First-principles data

Calculations on Y$_2$S$_2$Te (I4/mmm) (at a pressure of 2 GPa) with GGA-PBEsol yield a calculated minimum direct band gap of 0.821 eV.